At the r2SCAN level, La<sub>2</sub>Ir<sub>3</sub>AlSi<sub>4</sub> (No. 115) shows an energy above hull (E<sub>hull</sub>) of 59 meV/atom, an atomisation energy per atom of 6.11 eV per atom, a DOS at E<sub>F</sub> of 0.55 per eV per atom, a bare Sommerfeld coefficient of 13.0 mJ/(mol K²), a crystallographic density D<sub>x</sub> of 9.17 g/cm³ and a heat of formation with spin-orbit effects included of -0.958 eV per atom. According to r2SCAN, ErCoC2 (Amm2) has a Cv (T = 50 K) of 14.4 J/(mol K), a Cv (T = 100 K) of 34.4 J/(mol K), a Cv (T = 200 K) of 59.2 J/(mol K), a Cv (T = 298 K) of 73.2 J/(mol K), a Cv (T = 600 K) of 89.6 J/(mol K) and a Cv (T = 1000 K) of 95.6 J/(mol K). According to r2SCAN, Ti<sub>2</sub>MnIr<sub>2</sub>CuGa<sub>2</sub> (No. 115) has an energy above hull (E<sub>hull</sub>) of 54 meV/atom, an atomisation energy per atom of 5.17 eV per atom, a DOS at E<sub>F</sub> of 0.29 per eV per atom, a bare Sommerfeld coefficient of 5.52 mJ/(mol K²), a crystallographic density D<sub>x</sub> of 10.87 g/cm³ and a heat of formation with spin-orbit effects included of -0.611 eV per atom. According to r2SCAN, Ag<sub>3</sub>Mg<sub>4</sub>Mo<sub>6</sub>O<sub>24</sub> (No. 2) has an energy above hull (E<sub>hull</sub>) of 1 meV/atom, an atomisation energy per atom of 5.27 eV per atom, a DOS at E<sub>F</sub> of 0.23 per eV per atom, a bare Sommerfeld coefficient of 20.0 mJ/(mol K²) and a crystallographic density D<sub>x</sub> of 4.29 g/cm³.